LiAsSe$_2$ (Cc, monoclinic) / DFT (r2SCAN) / energy of the nonpolar reference structure relative to the polar phase 118 meV per atom
GeRuSe (Pmn21) / DFT (r2SCAN) / energy of the nonpolar reference structure relative to the polar phase 369 meV per atom
ZnInON (Pmc2$_1$, orthorhombic) / DFT (r2SCAN) / energy of the nonpolar reference structure relative to the polar phase 88.3 meV per atom